formula, symmetry, system, theory, ΔHf [eV/atom], measured
hexagonal Hf3ZrV2N6, P-6m2, -, MACE-MPA-0 (machine-learned potential), -1.45, -
ottemannite Sn2S3, Pnma, -, PBE+D3, -0.48, formation enthalpy = -63 kcal/mol (298 K)
tetragonal MgCdSi2Sb4, I-4, -, GGA-PBEsol, 0.03, -
monoclinic La4N2Te3, C2/m, -, r2SCAN+rVV10, -1.89, -
monoclinic Hf6C5H, C2/m, treated as non-magnetic, r²SCAN, -1.01, -
C-type Lu2Si2O7, -, -, r²SCAN, -3.48, -
KBaVO4, Pnma, -, r²SCAN, -2.88, -
monoclinic Cu3Sn2, C2/m, -, GGA-PBEsol, 0.10, -